DFT results

CaAuF₆ (space group #2) was studied in HSE, where its calculated band gap equals 2.52 eV.
Within r²SCAN, Mn₆Ru₂C (space group #139) is found to have a bulk modulus of 142 GPa.
CsLaCoCl₆ (space group #5) was studied in r2SCAN+U+rVV10, where its quadrupole coupling size (La) equals 29.1 MHz, its highest NQR line (La) equals 6.19 MHz, its field gradient Vzz (Co) equals 8.02 ×10²¹ V/m², its field gradient's asymmetry (Co) equals 0.18, its quadrupole coupling size (Co) equals 81.4 MHz and its highest NQR line (Co) equals 17.4 MHz.
Within r²SCAN, CaMg₃Ir (space group #11) is found to have a formation energy of -0.23 eV/atom.
Sr₂MgZn₃Ga₄ (space group #115) was studied in r²SCAN, where its shear modulus equals 34.7 GPa, its Young's modulus equals 86.0 GPa, its Poisson ratio equals 0.24, its density equals 5.33 g/cm³, its hydrostatic bulk modulus equals 54.4 GPa and its universal anisotropy index equals 0.19.
ordered InAs₀.₂₅P₀.₇₅(100) surface (space group #38) (outermost layer In₂P₂, subsurface In₂AsP and, on the other side, outermost layer In₂AsP, subsurface In₂P₂) was studied in r2SCAN+rVV10, where its mean surface energy equals 0.80 J/m² and its mean tensile surface stress averaged over directions equals 0.5 N/m.
Within r²SCAN, Cu₂CdHfSe₄ (space group #121) (+1% uniaxial strain along [001]) is found to have an energy relative to the unstrained cell of 0.251 meV/atom and a uniaxial stress, positive in tension of 0.355 GPa.
Ho6Ni2Ga (space group Immm) was studied in r²SCAN, where its spin polarisation of the current, negative for the minority spin equals 0.00 %, its lowest plasma frequency of any direction equals 1.61 eV, its highest plasma frequency of any direction equals 2.06 eV, its resistivity times mean free path equals 31.0 10⁻¹⁶ Ω m², its resistivity times mean free path, along the best axis equals 24.8 10⁻¹⁶ Ω m² and its resistivity times mean free path, along the worst axis equals 39.7 10⁻¹⁶ Ω m².
BaV₂O₆·H₂O (space group #19) was studied in HSE, where its elastic constant C33 equals 29.9 GPa, its elastic constant C44 equals 11.8 GPa and its elastic constant C66 equals 25.3 GPa.
Cs₂SnO₃(111) surface (space group #63) was studied in r²SCAN, where its surface energy equals 0.44 J/m2.
Y₄Mn₅ZrO₁₅ (space group #1) was studied in r2SCAN+U, where its mean electron effective mass equals 4.00 m_e.
CuFeSc₂O₅ (space group #187) was studied in HSE, where its calculated band gap equals 1.98 eV.
Within r2SCAN+U, LaCrUO₆ (space group #163) is found to have a volume of 14.4 Å³/atom.
Within r²SCAN, HgAg₄ (space group #71) is found to have a formation energy of 0.02 eV/atom.
Within r²SCAN, Ba₃Sc₂F₁₂ (space group #127) is found to have a gap slope with pressure of 12.2 meV/GPa, a calculated gap slope with log volume of -0.82 eV, a calculated least direct gap slope with log volume of -0.82 eV and a hydrostatic bulk modulus of 67.3 GPa.
Within r²SCAN, CsRb₂PdF₆ (space group #14) is found to have an electrons per atom (filled shells, F 2p) of 5.7 and a band centre from the valence band top (filled shells, F 2p) of -3.57 eV.